Computed values

Task: estimate the HSE06 result for AuICl4 (C2/m, no. 12).
Answer: computed E_g 1.51 eV